Computed values

MgGeTe$_2$ (No. 166), missing magnesium atom (V$_\text{Mg}$), under the most favorable growth conditions for the defect
functional: r2SCAN+rVV10 with HSE06 band edges
remark: Its formation energy is below zero at every Fermi level, so either the crystal takes up this defect in bulk, or a competing phase that would limit it isn't listed
midgap formation energy: -0.89 eV

MgSc2S4 (Fd-3m), interstitial Mg, in the growth that favours it most
functional: r2SCAN with HSE06 band edges
remark: further charges may be stable
midgap formation energy: -0.19 eV

Sr$_3$B$_2$S$_6$ (No. 15), lithium incorporated on the strontium sublattice (Li$_\text{Sr}$), 4e site at (0, 0.02, 0.25), most favorable growth conditions for the defect
functional: r2SCAN with HSE06 band edges
midgap formation energy: 0.06 eV

tetragonal double perovskite Sr$_2$CaWO$_6$, lanthanum incorporated on the calcium sublattice (La$_\text{Ca}$), under the most favorable growth conditions for the defect
functional: r2SCAN with HSE06 band edges
remark: further charges may be stable; The perfect crystal gains by a distortion that a defect or a carrier set off in another calculation, so it is probably unstable at 0 K, and these numbers are for the undistorted form
midgap formation energy: -0.53 eV